DFT results

monoclinic CsFeTiO4 (C2, #5) / r²SCAN+U / magnetic moment 0.00 μB per formula unit
monoclinic LaTh2B2C3 (P2/m, #10) / r²SCAN+rVV10 / magnetic moment 0.00 μB per formula unit
Cu6ZnGe2 (P-62m) / r2SCAN meta-GGA / magnetic moment 0.00 μB per formula unit
rhombohedral AlSbI6 (R-3, #148) / r²SCAN+rVV10 / magnetic moment 0.00 μB per formula unit
orthorhombic MnPbSeTe (Pmn21, #31) / HSE12s (remark: not the ground state) / magnetic moment 5.0 μB per formula unit
monoclinic La8Ni2Cr2O17 (C2, #5) / r2SCAN meta-GGA (remark: another spin order may be lower) / magnetic moment 10.00 μB per formula unit
rhombohedral lead tin fluoride (R-3m, #166) / r2SCAN meta-GGA / magnetic moment 0.00 μB per formula unit
RaFeN3 (Cmcm) / r2SCAN meta-GGA / magnetic moment 0.00 μB per formula unit
orthorhombic CePt (Cmcm, #63) / rSCAN / magnetic moment 0.59 μB per formula unit
Sc3Ag3VSe8 (R-3m) / HSE06 hybrid DFT (remark: another spin order may be lower) / magnetic moment 1.71 μB per formula unit
MgHfS3 (R-3) / r²SCAN+D3 / magnetic moment 0.00 μB per formula unit
Li2YBi (Fm-3m) / r2SCAN meta-GGA / magnetic moment 0.00 μB per formula unit
monoclinic Rb3AlO3 (C2/m, #12) / r2SCAN meta-GGA / magnetic moment 0.00 μB per formula unit
rutile iron dioxide / r2SCAN meta-GGA / magnetic moment 0.00 μB per formula unit
cubic Ac3PbC (Pm-3m, #221) / r²SCAN+rVV10 / magnetic moment 0.00 μB per formula unit
cubic TiFeRh2 (Fm-3m, #225) / r2SCAN meta-GGA / magnetic moment 4.31 μB per formula unit